At the PBEsol on HSE06 bands level, p-type conduction in A-type yttrium(III) oxide (space group #164) shows a DOS effective mass including valley degeneracy at 300 K of 1.1 m_e, an effective DOS at 300 K of 2.9 ×10¹⁹ per cm³, a model-predicted Seebeck coefficient α at a doping level of 1e18 cm⁻³ and T = 300 K of 460 μV/K, a modelled peak thermoelectric power factor at 300 K of 2.9 μW/(cm K²), an electronic contribution to the dielectric constant of 3.90 and an εs of 20.7.
According to r2SCAN, CaIr2Al5 (space group Immm) has a real part of the dielectric constant at a wavelength of 633 nm of -5.6 and an absorptive part ε2 of the complex permittivity for 633 nm light of 13.
At the r2SCAN level, Np2Mo3Si4 (space group P21/c) shows a B0 of 157 GPa.
According to r2SCAN, Ga1 Mg2 Rh2 Sc5 (space group #127) has an electric field gradient Vzz at Ga of 4.09 ×10²¹ V/m², an electric field gradient asymmetry η at the gallium nucleus of 0.00, a Ga quadrupolar coupling constant CQ (absolute value) of 16.9 MHz and a highest zero-field quadrupole resonance frequency of the Ga nuclei of 8.46 MHz.
According to r2SCAN, Sc2ZnAl9 (space group P4/mmm) has an average Bader volume of Sc of 11.5 Å3, an average Bader volume of Zn of 17.3 Å3 and an average Bader volume of Al of 17.9 Å3.
At the r2SCAN+rVV10 level, the Ni(111)/BP(111)B interface (remark: this method failed a lab check: work of separation) shows an ideal work of separation of 3.11 J m⁻².
According to HSE06, Au_Cd in Cd1 Cu2 S4 Si1 (space group #31) (sublattice concentration 1/4) has a computed width of the largest electronic gap close to EF of 2.314 eV and a computed HOMO-LUMO gap of 0.000 eV. Experimentally, undoped Cd1 Cu2 S4 Si1 (orthorhombic, Pmn21) has a band gap of 2.45 eV.
At the LDA level, Au1 Cu3 In1 Ni1 (space group #187) shows a density of states within about 0.2 eV of the Fermi energy of 0.395 states/eV per atom.
According to PBEsol, Al4 As3 B2 N3 (space group #156) has a formation enthalpy of -0.35 eV/atom.
According to r2SCAN+U, Cr3 Cu1 O8 (space group #12) has a second-order elastic constant C46 of 24.5 GPa.
At the r2SCAN+rVV10 with HSE06 band edges level, I-42d CuInS2(110) on F-43m GaAs(110) shows a ΔEv (CuInS₂ relative to GaAs) of -0.54 eV and a ΔEc (CuInS₂ relative to GaAs) of -0.66 eV.
According to PBEsol, MgTl2CdF6 (space group P4/mmm) (at 12 GPa) (remark: doubtful) has a hole conductivity effective mass (directional harmonic mean) of 0.788 m_e.
At the r2SCAN+U level, Br5 Ce4 Re1 (space group #12) shows a m(Re) of -0.15 μ_B.
At the r2SCAN level, LaZnIn4 (space group P21/m) shows a density of states at the Fermi level of 0.41 per eV per atom.
According to r2SCAN+rVV10, Br3 I4 Ta3 Te1 (space group #156) has a cell volume per atom of 30.1 Å3/atom.
At the r2SCAN+rVV10 level, Ga2 Mn2 S5 (space group #164) (remark: not the ground state) shows a min. optical phonon freq. at Γ (imag. as negative) of 40.06 cm^-1.
According to r2SCAN, Ba2 Ca8 Mg1 (space group #123) has a cell volume per atom of 46.7 Å3/atom.
According to r2SCAN+rVV10, Na2LiCaCl5 (space group Cmc21) has a density of states effective mass for electrons of 0.45 m_e, a Nc at 300 K of 7.5e+18 per cm³, an energy of the next conduction band above the lowest one of 0.19 eV, an effective hole mass of 2.7 m_e, a valence-band density-of-states effective mass of 2.5 m_e and an effective density of states in the valence band at 300 K of 1e+20 per cm³.
According to r2SCAN, stannite Cu₂ZnGeTe₄ (ε_[110] = -1.5%, uniaxial) has a min. optical phonon freq. at Γ (imag. as negative) of 54.91 cm^-1.
At the r2SCAN level, the (100) surface of Mn3Pd7 (space group C2/m) (6.8 Å film) (remark: not the ground state) shows an electron work function of 4.31 eV.
According to PBEsol, Pt1 Rb2 Se2 (space group #71) (lattice fixed to that of Rb₂PtS₂) has a min. optical phonon freq. at Γ (imag. as negative) of 47.97 cm^-1, a direction-averaged optical dielectric constant of 6.367 and an orientationally averaged refractive index in the long-wavelength limit of 2.523.
According to r2SCAN, As2 O7 Rb2 Sr1 (space group #15) has a hole effective mass at 6 degrees from the crystallographic a direction of 3.3 m_e, a b-axis hole mass mh,b of 3.7 m_e and an effective mass of holes at 6° to the ab-plane normal of 14 m_e.
At the r2SCAN level, Au1 Br2 Cl4 Fr2 Sc1 (space group #139) shows a formation enthalpy of -1.88 eV/atom.
According to r2SCAN, Ca1 O4 Sr3 (space group #65) has a mean Sr on-site force constant of 134 N/m, a mean Ca on-site force constant of 108 N/m and a mean O on-site force constant of 96 N/m.